DFT results

Crystal	Symmetry	Theory	Net moment per formula unit [μB]
Pb7InTe8	Fm-3m	r2SCAN+rVV10	0.00